Simulation summary

- LiDy3C (space group Pm-3m): r²SCAN+rVV10 volumetric mass density 6.94 g/cm³, D(E_F) 1.013 per eV per atom
- KMgAs (space group P63mc), (11-20) surface plane, thickness t = 6.7 Å: DFT (PBE) surface EA 2.98 eV
- ScRhH (space group P4/mmm): DFT (PBEsol) Allen–Dynes logarithmic average frequency 23.1 meV, λ × mean-squared phonon energy 705 meV²
- shandite-type Pd3Pb2Se2: PBEsol with the coupling to phonons Sommerfeld coefficient 16.20 mJ/(mol K²)